crystal	space group	method	result
C19H13Br2N3O2	C2/c, #15	r2SCAN+rVV10	mean Bader charge (C) 0.25 e; mean Bader charge (H) 0.15 e; mean Bader charge (O) -1.23 e; mean Bader charge (N) -1.33 e; mean Bader charge (Br) -0.11 e
ZrTiMo	Imma	r2SCAN meta-GGA	mean Bader charge (Zr) 0.99 e; mean Bader charge (Ti) 0.61 e; mean Bader charge (Mo) -1.59 e
Sr3Ag7In2	R-3m, #166	r2SCAN meta-GGA	mean Bader charge (Sr) 1.33 e; mean Bader charge (Ag) -0.56 e; mean Bader charge (In) -0.05 e
Mg8PdCu2	Immm, #71	r2SCAN meta-GGA	mean Bader charge (Mg) 1.40 e; mean Bader charge (Pd) -4.37 e; mean Bader charge (Cu) -3.39 e
TaMnRuSn	F-43m, #216	r2SCAN meta-GGA	mean Bader charge (Ta) 1.13 e; mean Bader charge (Mn) -0.18 e; mean Bader charge (Ru) -1.18 e; mean Bader charge (Sn) 0.23 e
HfTiPdCu	P4mm, #99	r2SCAN meta-GGA	mean Bader charge (Hf) 0.56 e; mean Bader charge (Ti) 1.06 e; mean Bader charge (Pd) -1.04 e; mean Bader charge (Cu) -0.57 e
Y2Zr2O7	C2/m	r2SCAN meta-GGA	mean Bader charge (Y) 2.26 e; mean Bader charge (Zr) 2.59 e; mean Bader charge (O) -1.39 e
Ca3NiCu3	C2/m	r2SCAN meta-GGA	mean Bader charge (Ca) 1.31 e; mean Bader charge (Ni) -0.88 e; mean Bader charge (Cu) -1.02 e
Fe5NiRh2	I4/mmm, #139	r2SCAN meta-GGA	mean Bader charge (Fe) 0.36 e; mean Bader charge (Ni) -0.37 e; mean Bader charge (Rh) -0.70 e
Ca3Au2Sn	P4/mmm, #123	r2SCAN meta-GGA	mean Bader charge (Ca) 1.37 e; mean Bader charge (Au) -1.41 e; mean Bader charge (Sn) -1.29 e
Mg30CoVO32	P4/mmm, #123	r2SCAN+U	mean Bader charge (Mg) 1.74 e; mean Bader charge (Co) 1.31 e; mean Bader charge (V) 1.46 e; mean Bader charge (O) -1.72 e
Hg2SnBr2	R-3m, #166	r2SCAN+rVV10	mean Bader charge (Hg) 0.02 e; mean Bader charge (Sn) 1.15 e; mean Bader charge (Br) -0.59 e